[r2SCAN meta-GGA] rhombohedral K4N8Pa3U (R-3m, rhombohedral): electron DOS effective mass = 6.7 m_0, effective DOS N_c (T = 300 K) = 4.4e+20 cm⁻³, energy difference from the first conduction band to the next with the same spin = 0.00 eV, valence-band density-of-states effective mass = 18 m_0, effective density of states in the valence band at room temperature = 1.9e+21 cm⁻³, VB1–VB2 splitting in the spin channel of the VBM = 1.11 eV
[r2SCAN+U] CsRb2PuF6 (P21/c): volume = 23 A^3/atom
[r2SCAN meta-GGA] tetragonal Ag6GaSn (P4/mmm, tetragonal): average interband ε₂ between 800 and 2500 nm = 30
[r2SCAN with spin–orbit coupling] rhombohedral IrNi2Sr (R-3m, rhombohedral): local orbital moment on Ni for spin quantisation along the a axis = 0.008 μ_B
[r2SCAN+U] monoclinic CoO6RuY2 (P21/c, monoclinic): first-order pressure coefficient of the electronic gap = -0.3 meV/GPa, calculated slope of E_g versus the natural logarithm of volume = 0.06 eV, calculated change in the smallest direct energy gap per unit volumetric strain = -0.10 eV, log-log slope of magnetic moment versus volume = 0.17, bulk modulus = 179 GPa
[HSE06 hybrid DFT] alpha-quartz SiO2 (P3221), As on Si's site next to interstitial O (remark: the host may rearrange around As_Si–O_i(-3); As_Si–O_i(-3) may not be converged): binding energy (As_Si^-1 + O_i^-2 ⇌ (As_Si-O_i)^-3, energy cost of separating the pair) = -0.96 eV
[r2SCAN meta-GGA] Rh3PtSi2 (Pmc21): n(Rh 4d) per atom summed over filled states = 8.4, occupied Rh 4d band center relative to the Fermi level = -2.93 eV, n(Pt 5d) per atom summed over filled states = 9.0, occupied Pt 5d band center relative to the Fermi level = -3.85 eV, n(Si 3p) per atom summed over filled states = 2.6, occupied Si 3p band center relative to the Fermi level = -4.85 eV
[r2SCAN shifted to the HSE06 gap] tetragonal Ag3F7Zn2 (I4/mmm, tetragonal): RI at 589 nm (polarization ⊥ c) = 1.67, n_c(589 nm) = 1.68
[r2SCAN meta-GGA] PdO2F (C2221): electronic DOS in a window of about ±0.2 eV centered on the Fermi energy = 0.460 states/eV per atom
[r2SCAN meta-GGA] tetragonal InNi7P2 (I4/mmm, tetragonal): modulus of elasticity in shear = 73.3 GPa, modulus of elasticity = 195 GPa, negative ratio of transverse to axial strain = 0.33, density = 8.12 g/cm3, bulk modulus = 190 GPa, Ranganathan–Ostoja-Starzewski anisotropy index = 0.05
[r2SCAN meta-GGA] La3C3Cl2 (P21/c): elastic constant C46 = -7.9 GPa
[r2SCAN meta-GGA] orthorhombic Cr6IrRh5 (Immm, orthorhombic): formation enthalpy = -0.2 eV per atom